First-principles data

r2SCAN+rVV10 run on trigonal CmH2Cl (P-3m1) finished: principal component of the electric field gradient at the chlorine site = -0.195 ×10²¹ V/m², chlorine electric field gradient (EFG) asymmetry parameter = 0.31, magnitude of e²qQ/h at the Cl site = 0.385 MHz, highest ν_NQR(Cl) = 0.196 MHz
r2SCAN meta-GGA run on rhombohedral Hf2ZrZn9 (R-3m) finished: volume per atom = 15.7 Å³/atom